DFT results

crystal	symmetry	theory	result
LaTi4Pd2	P4/nmm	r2SCAN meta-GGA	cell volume V (14 atoms) 271.2 Å³
monoclinic AlGe	Cm	DFT (PBEsol)	cell volume V 165.3 Å³; number of formula units Z 4
Y8Al15TcN24	P1	r²SCANh	cell volume V 595.7 Å³; number of formula units Z 1
cubic V$_{3}$RhN	Pm-3m	r2SCAN meta-GGA	cell volume V 59.35 Å³; number of atoms in the cell 5; volume per atom 11.87 Å³
hexagonal Cu$_{3}$Ga$_{2}$VO$_{6}$	P6$_{3}$/mcm	r²SCAN+U	cell volume V (24 atoms) 267.1 Å³
BaPtBi	P213	DFT (PBEsol)	cell volume V 376.6 Å³; number of atoms in the cell 12; volume per atom 31.38 Å³
orthorhombic GeOHCl	Pmm2	SevenNet-0 (machine-learned potential)	cell volume V 58.50 Å³; number of formula units Z 1
hexagonal PbO	P6$_{3}$mc	DFT-LDA	cell volume V (Z = 2) 80.90 Å³; volume per atom 20.22 Å³
orthorhombic Th$_{4}$N$_{2}$Sb$_{2}$SO	C222	MACE-MPA-0 (machine-learned potential)	cell volume V (20 atoms) 449.8 Å³
triclinic C$_{28}$H$_{18}$N$_{6}$	P-1	r²SCAN+rVV10	cell volume V 487.8 Å³; number of formula units Z 1
CuPt-ordered InGaSb$_{2}$	-	r2SCAN meta-GGA	cell volume V (hexagonal axes) 384.8 Å³; number of formula units Z 3
hexagonal SiGe	P6$_{3}$/mmc	DFT (PBEsol)	cell volume V 70.50 Å³; number of formula units Z 2
tetragonal KBiNb$_{2}$O$_{6}$	I-42m	MACE-MPA-0 (machine-learned potential)	cell volume V 270.4 Å³; number of atoms in the cell 20
monoclinic Pd$_{5}$PtCu$_{4}$	P2/m	EAM (force field)	cell volume V 138.1 Å³; number of atoms in the cell 10
Lu2YSc3O9	P3m1	MACE-MPA-0 (machine-learned potential)	cell volume V (Z = 1) 182.6 Å³
hexagonal Ce$_{7}$Ni$_{3}$	P6$_{3}$mc	r²SCAN+D4	cell volume V 486.4 Å³; number of formula units Z 2; volume per atom 24.32 Å³
Au3PO4	I-42m	DFT (PBEsol)	cell volume V 229.5 Å³; number of atoms in the cell 16
V10CuAu	C2/m	vdW-DF2	cell volume V 346.6 Å³; number of formula units Z 2
orthorhombic HfSnZnN	Cmcm	SOGGA11	cell volume V 302.8 Å³; number of atoms in the cell 16; volume per atom 18.92 Å³
LiTlDyCl5	C2/c	r²SCAN+rVV10	cell volume V (Z = 4) 901.8 Å³
cubic MgCu$_{2}$	Fd-3m	DFT (PBE)	cell volume V (24 atoms) 351.6 Å³
PuBr3-type DyCl$_{3}$	-	r²SCAN+rVV10	cell volume V (Z = 4) 375.4 Å³
monoclinic Al$_{2}$InGaP$_{3}$As	Cm	SevenNet-0 (machine-learned potential)	cell volume V (16 atoms) 364.2 Å³
monoclinic AgZnInSe$_{3}$	Cm	r2SCAN meta-GGA	cell volume V 314.0 Å³; number of atoms in the cell 12